Computed values

| crystal | symmetry | functional | result |
|---|---|---|---|
| ZnInCl3 | P1 | r²SCAN+rVV10 | effective mass mn* for electrons 17° away from the a axis 0.42 m_0; electron mass 18° off the c-axis 0.54 m_0; conduction-band effective mass 5° off the ac-plane normal 1.1 m_0 |
| monoclinic Li3Pb2USe6 | C2/m, No. 12 | r²SCAN+rVV10 | electron effective mass me* along the a direction 9.0 m_0; electron effective mass along b 11 m_0; out-of-plane (⊥ ab) electron effective mass m* 41 m_0 |
| K4Sr2TiP4 | Cc | r²SCAN+rVV10 | out-of-plane (⊥ ab) electron effective mass m* 2.7 m_0; electron effective mass along b 10 m_0; electron effective mass me* along the a direction 11 m_0 |
| orthorhombic YTa3O9 | Pnma, No. 62 | r2SCAN | electron effective mass along b 0.58 m_0; electron effective mass me* along the c direction 3.1 m_0; electron effective mass me* along the a direction 8.8 m_0 |
| rhombohedral FrGdPo2 | R-3m, No. 166 | r²SCAN+rVV10 | electron effective mass in the ab plane 0.53 m_0; electron effective mass me* along the c direction 0.76 m_0 |
| orthorhombic MnSn2SbSe5 | Cmc21, No. 36 | r²SCAN+rVV10 | electron effective mass me* along the c direction 0.32 m_0; electron effective mass along b 0.58 m_0; electron effective mass me* along the a direction 0.67 m_0 |
| rhombohedral Li3CeSe3 | R-3, No. 148 | r2SCAN | electron effective mass in the ab plane 40 m_0 |
| orthorhombic NaPdUSe3 | Cmcm, No. 63 | r2SCAN | electron effective mass me* along the a direction 1.1 m_0; electron effective mass me* along the c direction 3.1 m_0; electron effective mass along b 7.1 m_0 |
| C5H5N2NaO4 | P-1 | r²SCAN+rVV10 | electron effective mass me* along the a direction 2.9 m_0 |
| rhombohedral RbHoSeS | R3m, No. 160 | r²SCAN+rVV10 | electron effective mass in the ab plane 0.46 m_0; electron effective mass me* along the c direction 0.67 m_0 |
| Sr2NiIrO6 | P21/c | r²SCAN+U | effective mass mn* for electrons 3° away from the a axis 1.9 m_0; me* (3° from c*) 3.3 m_0 |
| monoclinic Ag3AmF7 | Cm, No. 8 | r2SCAN | electron effective mass at 5° from [101] 36 m_0 |
| orthorhombic C4H6CuO5 | Pmn21, No. 31 | r²SCAN+rVV10 | electron effective mass me* along the a direction 3.1 m_0; electron effective mass me* along the c direction 17 m_0 |
| monoclinic Cd3AsI3 | Pm, No. 6 | r²SCAN+rVV10 | electron effective mass along b 0.14 m_0; me* (16° from c*) 0.18 m_0; effective mass mn* for electrons 16° away from the a axis 0.21 m_0 |
| monoclinic C16H10F2N2 | P21/c, No. 14 | r²SCAN+rVV10 | effective electron mass at 9° to the a* axis 2.2 m_0; electron mass 9° off the c-axis 2.5 m_0; electron effective mass along b 9.2 m_0 |
| tetragonal SnF3 | P42/mcm, No. 132 | r2SCAN | electron effective mass in the ab plane 0.52 m_0; electron effective mass me* along the c direction 0.67 m_0 |